{"formula": "K2HgCl4·H2O", "sg": "Pbam", "case": "(001) surface, ending in K2Cl2 over HgO, from the bulk band edges", "xc": "HSE", "surface ionisation energy [eV]": 6.68}
{"formula": "Hf2TiN", "sg": "Immm", "xc": "r²SCAN", "remark": "metallic, and in good metals electrons carry most of the heat", "electronic thermal conductivity LσT at 300 K (Wiedemann–Franz) [W m-1 K-1]": 26, "bulk-to-shear modulus ratio": 1.85, "longitudinal acoustic velocity [km s⁻¹]": 5.17, "transverse sound velocity [km s⁻¹]": 2.89, "average sound velocity [km s⁻¹]": 3.22, "Debye temperature T_D [K]": 379, "minimum lattice thermal conductivity [W m-1 K-1]": 0.95}
{"formula": "C22H18Cl2N2Pd", "sg": "P-1", "xc": "r²SCAN + SOC", "r²SCAN energy gap with spin-orbit interaction [eV]": 2.70}
{"formula": "HfTi4Ta3N8", "sg": "R-3m", "xc": "r²SCAN", "unscreened free-carrier plasma energy ħω_p [eV]": 7.88, "first (lowest) plasmon energy [eV]": 15.75, "−ε_1/ε_2 at 633 nm": 4.5, "fraction of incident sunlight absorbed by an opaque specimen [%]": 14, "fraction of daylight transmitted by a 10-nm-thick film [%]": 52, "width of the photon-energy range with hyperbolic dispersion [eV]": 0.00}